Computed values

cubic SnCuMg (F$\bar{4}$3m, no. 216) by DFT-r2SCAN => calculated SOC-corrected band gap 0.00 eV
hexagonal AgZr$_{6}$Sb$_{2}$ (P$\bar{6}$2m, no. 189) by DFT-r2SCAN => calculated SOC-corrected band gap 0.00 eV
monoclinic Ta$_{12}$Y$_{4}$O$_{35}$S (Cm, no. 8) by r2SCANh => calculated SOC-corrected band gap 2.88 eV, crystallographic density D$_{x}$ 8.00 g/cm³, E$_{compound}$ − E$_{competing}$ phases 26 meV/atom
NiInTaSe3 (P21/m) by DFT-HSE06 => calculated SOC-corrected band gap 0.00 eV
monoclinic Bi$_{3}$Ba$_{4}$SbO$_{12}$ (C2/m, no. 12) by DFT-r2SCAN => calculated SOC-corrected band gap 0.90 eV
tetragonal Pu$_{2}$CuLiO$_{2}$Se$_{2}$ (P$\bar{4}$m2, no. 115) by DFT-r2SCAN => calculated SOC-corrected band gap 0.12 eV
YSbTe (P4/nmm) by DFT-HSE06 => calculated SOC-corrected band gap 0.00 eV
Na4CrNp3N8 (C2/m) by DFT-r2SCAN => calculated SOC-corrected band gap 0.00 eV
Ba$_{2}$Mg$_{0.75}$Zn$_{0.25}$TeO$_{6}$ (Fm$\bar{3}$m, no. 225), random substitutional alloy by DFT-HSE06 => calculated SOC-corrected band gap 3.54 eV, calculated bowing constant of the band gap 0.42 eV
orthorhombic TiBaTe$_{3}$ (C222$_{1}$, no. 20) by DFT-HSE06 => calculated SOC-corrected band gap 0.00 eV
Rh3In2Sn2 (R-3m) by DFT-r2SCAN => calculated SOC-corrected band gap 0.00 eV
monoclinic W$_{2}$Ba$_{2}$N$_{5}$ (C2/m, no. 12) by DFT-r2SCAN => calculated SOC-corrected band gap 0.00 eV
orthorhombic Ba$_{2}$GeSbSe$_{5}$ (Cmc2$_{1}$, no. 36) by DFT-HSE06 => calculated SOC-corrected band gap 0.00 eV
La$_{x}$Y$_{1-x}$NbO$_{4}$ (x = 0.35) (C2/c, no. 15), random substitutional alloy by DFT-HSE06 => calculated SOC-corrected band gap 5.26 eV, calculated minimum direct band gap 5.37 eV, calculated bowing constant of the band gap 0.10 eV
trigonal IrAg$_{2}$Br$_{6}$ (P$\bar{3}$1m, no. 162) by r2SCAN+rVV10 => calculated SOC-corrected band gap 0.00 eV
tetragonal Ir$_{9}$RuCo$_{2}$ (P4/mmm, no. 123) by DFT-r2SCAN => calculated SOC-corrected band gap 0.00 eV